Calculated properties

Calculations on FeAu (space group Pm-3m, cubic) with GAM (remark: not the ground state) yield a magnetic moment of 3.16 μB/formula unit.